Simulation summary

compound & space group & functional & volume of the unit cell (Z = 2) [Å³] \\
\hline
GeSb2Te4 & I-4m2 & rev-vdW-DF2 & 445.5 \\